DFT results

orthorhombic La2S5Th in Pnma; r2SCAN shifted to the HSE06 gap; RI at 589 nm (along a): 2.82; refractive index n_b at 589 nm: 2.83; refractive index for 589 nm light polarised parallel to the c-axis: 2.79